AgW2O2Br6 (space group Cm) / r²SCAN+U+rVV10 / ΔEf: -0.95 eV per atom
La₂ZnIn₃ (space group Cm, no. 8) / DFT-r2SCAN / ΔEf: -0.62 eV per atom